* tetragonal FeO₆Pb₂Ta (P4/mmm, #123): DFT-PBEsol (remark: not the ground state) unit-cell volume (Z = 1) 125.4 Å³
* orthorhombic GeLaPtSi (Cmcm, #63): DFT-r2SCAN cell volume 325.8 Å³, number of atoms in the cell 16, volume per atom 20.36 Å³
* MgHfRhGa (F-43m): MS0 volume of the unit cell 264.4 Å³, number of atoms in the cell 16
* trigonal AuBiCuSn₂ (P3m1, #156): AM05 cell volume 115.7 Å³, number of atoms in the cell 5
* tetragonal Ca₂CuLiO₄ (P4/mmm, #123): MACE-MPA-0 (machine-learned potential) unit cell volume (Z = 1) 95.55 Å³, volume per atom 11.94 Å³
* BaPd2Au (R-3m): MACE-MPA-0 (machine-learned potential) cell volume V (hexagonal axes) 309.2 Å³, number of formula units Z 3, volume per atom 25.76 Å³
* HfRuFeGe (F-43m): DFT-PBEsol unit cell volume 224.1 Å³, number of formula units Z 4
* rhombohedral AsGa₃N₂ (R32, #155): r²SCAN+rVV10 unit-cell volume (hexagonal axes, Z = 6) 735.5 Å³
* trigonal SSe₃Zr₂ (P3m1, #156): rev-vdW-DF2 cell volume (6 atoms) 147.9 Å³, volume per atom 24.64 Å³
* monoclinic B₃Ca₅FO₉ (Cm, #8): r²SCAN+rVV10 conventional cell volume 447.5 Å³, number of atoms in the cell 36
* orthorhombic Cr₂O₆W (Pbcn, #60): r²SCAN+U unit cell volume (36 atoms) 375.5 Å³, volume per atom 10.43 Å³
* tetragonal Mo₃V₄Zr (P4/mmm, #123): SCAN unit-cell volume (8 atoms) 120.2 Å³